Computed values

CaAu2O4 (I41/a) by r2SCAN → isochoric heat capacity (50 K) 25.9 J/(mol K), isochoric heat capacity (100 K) 61.6 J/(mol K), isochoric heat capacity (200 K) 109.9 J/(mol K), isochoric heat capacity (298 K) 135.8 J/(mol K), isochoric heat capacity (600 K) 163.1 J/(mol K), isochoric heat capacity (1000 K) 170.1 J/(mol K)
hexagonal palladium vanadium sulfide PdV4S8 (P63/mmc) by r2SCAN → energy above hull 63 meV/atom, cohesive energy 4.54 eV/atom, states at Fermi level 0.47 per eV per atom, unenhanced Sommerfeld coefficient 14.3 mJ/(mol K²), density 4.35 g/cm³
orthorhombic lithium uranium hafnium sulfide LiUHfS4 (Imma) by r2SCAN → energy above hull 43 meV/atom, cohesive energy 5.39 eV/atom, states at Fermi level 0.20 per eV per atom, unenhanced Sommerfeld coefficient 3.36 mJ/(mol K²), density 5.56 g/cm³, formation energy with spin-orbit coupling -1.773 eV/atom
rhombohedral intermetallic CoAg (R-3m), at 6 GPa by PBEsol+DMFT → electronic heat capacity coefficient γ 72.92 mJ/(mol K²)
rhombohedral ordered AlAs0.5Sb0.5 (R3m) by PBEsol → lowest optical phonon at the zone centre (negative if imaginary) 56.45 cm⁻¹, mean linear thermal expansion coefficient at 300 K 4.442 10⁻⁶/K, mean Grüneisen parameter at 300 K 0.564, heat capacity at constant pressure at 300 K 45.12 J/(mol K), entropy at 298.15 K 60.88 J/(mol K)
Ba4Ga2O7 (P21/c) by r2SCAN → isochoric heat capacity (50 K) 84 J/(mol K), isochoric heat capacity (100 K) 165 J/(mol K), isochoric heat capacity (200 K) 242 J/(mol K), isochoric heat capacity (298 K) 276 J/(mol K), isochoric heat capacity (600 K) 309 J/(mol K), isochoric heat capacity (1000 K) 318 J/(mol K)
trigonal vanadium tungsten nitride VWN (P31m) by PBEsol+DMFT → electronic heat capacity coefficient γ 6.864 mJ/(mol K²)
SrGeO3 (P212121) by r2SCAN → isochoric heat capacity (50 K) 22.0 J/(mol K), isochoric heat capacity (100 K) 48.5 J/(mol K), isochoric heat capacity (200 K) 79.5 J/(mol K), isochoric heat capacity (298 K) 96.0 J/(mol K), isochoric heat capacity (600 K) 115.0 J/(mol K), isochoric heat capacity (1000 K) 121.0 J/(mol K)
hexagonal Ti10Si3As3 (P-62m) by r2SCAN → energy above hull 15 meV/atom, cohesive energy 5.23 eV/atom, states at Fermi level 0.67 per eV per atom, unenhanced Sommerfeld coefficient 25.3 mJ/(mol K²), density 5.26 g/cm³
MgRh8 (I4/mmm) by r2SCAN → energy above hull 78 meV/atom, cohesive energy 5.08 eV/atom, states at Fermi level 1.35 per eV per atom, unenhanced Sommerfeld coefficient 28.62 mJ/(mol K²), density 11.16 g/cm³
trigonal Sb2Se (P-3m1) by r2SCAN+rVV10 → vibrational entropy (50 K) 26.1 J/(mol K), vibrational entropy (100 K) 61.8 J/(mol K), vibrational entropy (200 K) 108.3 J/(mol K), vibrational entropy (298 K) 137.1 J/(mol K), vibrational entropy (600 K) 188.7 J/(mol K), vibrational entropy (1000 K) 226.8 J/(mol K)
tetragonal silicon ditelluride (SiTe2) (I-42d) by PBEsol → lowest optical phonon at the zone centre (negative if imaginary) 39.44 cm⁻¹, heat capacity at constant pressure at 300 K 69.30 J/(mol K), entropy at 298.15 K 123.57 J/(mol K)